At the PET-OMATPES (a learned potential that was trained on r2SCAN), at its own relaxed structure and not DFT's level, α-Ta₂C shows a formation energy per atom of -0.7 eV/atom. Experimentally, it has a formation enthalpy of -197.5 kJ/mol (298 K).
According to r2SCAN meta-GGA, La₃Zr (I4/mmm, tetragonal) has a mean atoms-in-molecules (AIM) charge on La of 0.27 e and a mean atoms-in-molecules (AIM) charge on Zr of -0.81 e.